Fe2Pt3 [Fdd2] by r2SCAN with spin–orbit coupling => magnetic hardness parameter κ 1.44, upper limit of the energy product 307 kJ/m³, spin-only magnetisation 1.24 T
Ca4AlSn8 [Pmm2] by r2SCAN => electronic density of states N(E_F) with SO coupling 0.52 per eV per atom
Fm-3m TiN(100) on Fd-3m ZnGa2O4(100) by r2SCAN+rVV10 => shortest nearest-neighbour distance across the interface 1.74 Å
GeSbSe [Pnna] by r2SCAN+rVV10 => mean Ge on-site force constant 182 N/m, mean Sb on-site force constant 121 N/m, mean Se on-site force constant 116 N/m
VPd2Cu [I4/mmm] by WC => net spin moment 0.0 μB per atom
In2Ga3As3S3 [Pmm2], holes by r2SCAN with spin–orbit coupling => peak thermoelectric power factor per relaxation time at 300 K 11 ×10¹⁰ W/(m K² s), peak thermoelectric power factor per relaxation time at 600 K 21 ×10¹⁰ W/(m K² s), peak thermoelectric power factor per relaxation time at 900 K 29 ×10¹⁰ W/(m K² s)
MgFeV(P2O7)2 [P1] by r2SCAN+U => ΔE_hull 26 meV/atom, calculated density 3.05 g/cm^3
IrPS [Pmn2_1] by PBEsol (remark: without LO-TO splitting) => highest-frequency Γ mode without LO–TO splitting 504 cm⁻¹
Cd2NiTeO6 [P2_1/c] by HSE06 => largest unsigned sphere-projected magnetic moment among nickel sites 1.73 μ_B
LaCu3Ni4O12 [Im-3] by HSE06 => computed energy gap for one spin direction 2.76 eV
cubic BaSnO3 [Pm-3m], at T = 300 K by r2SCAN => median heat-carrier MFP 16 nm, median heat-carrier speed 3.3 km/s, median relaxation time τ of the heat carriers 6.7 ps
DyCu4In [F-43m], holes by HSE06 => thermoelectric power at 300 K and a carrier density of 1e+18 cm⁻³ 15 uV/K, thermoelectric power at 300 K and a carrier density of 1e+19 cm⁻³ 19 uV/K, thermoelectric power at 300 K and a carrier density of 1e+20 cm⁻³ 46 uV/K, thermoelectric power at 300 K and a carrier density of 1e+21 cm⁻³ 73 uV/K
WTe2 [R3m] by r2SCAN with spin–orbit coupling (remark: The undoped crystal's own electrons and holes change the coefficient by 10 μV/K or more up to 10¹⁹ per cm³ at 900 K, and the second set's often at heavier doping and lower temperature too. Those values hang on the gap, and on giving electrons and holes the same relaxation time. r2SCAN usually makes a gap too narrow. HSE06 gives these bands a gap of 0.96 eV) => 600 K conductivity-to-relaxation-time ratio (undoped) 0.0058 ×10¹⁸ per Ω m s, 900 K conductivity-to-relaxation-time ratio (undoped) 0.13 ×10¹⁸ per Ω m s
K2YPuSe4 [P2/m] by r2SCAN+rVV10 => ΔE_hull 3 meV/atom, cohesive energy E_c 4.53 eV/atom, calculated density 5.15 g/cm^3, energy of formation including the spin-orbit interaction -1.935 eV/atom
Mn4Ga11 [P-1] by r2SCAN => C45 -3.1 GPa, C46 -0.2 GPa, C56 0.9 GPa
NaI(100)/MgSe2(100) stack by r2SCAN+rVV10 with HSE06 band edges => hole barrier from NaI into MgSe2 -0.972 eV, electron barrier from MgSe2 into NaI 0.831 eV